Mg3Cu4Ga4 (Immm) was studied in r2SCAN, where its electric field gradient (EFG) Vzz at gallium nuclei equals -3.71 ×10²¹ V/m², its electric field gradient asymmetry η at the gallium nucleus equals 0.56, its magnitude of the Ga quadrupole coupling constant equals 15.4 MHz and its highest Ga NQR frequency equals 8.06 MHz.